DFT results

r2SCAN, for the best-conducting or the mean polarisation predicts that Ti2Al7C in R-3m, No. 166 has a lowest plasmon energy for the most conductive or the average polarisation of 16.41 eV.
r2SCAN, for the best-conducting or the mean polarisation predicts that Na20Sr6P3 in P-3, No. 147 (wavelength: 633, thickness: 10) has a lowest plasmon energy for the most conductive or the average polarisation of 4.43 eV.